Simulation summary

K4SiCN4 (space group C2/m)
functional: r2SCAN
unit cell volume (Z = 2): 399.9 Å³